We ran r2SCAN meta-GGA on SnPdBa4 [C2/c] and found that its saturation magnetisation μ_0M_s is 0.021 T and its Fermi-level spin polarization is -18 %.